Computed values

[r2SCAN] Ca2ZrO4 [Pbam]: unit cell volume (Z = 2) = 185.2 Å³
[r2SCAN] PdCrO2 [R-3m]: unit cell volume (hexagonal axes, Z = 3) = 133.9 Å³, volume per atom = 11.16 Å³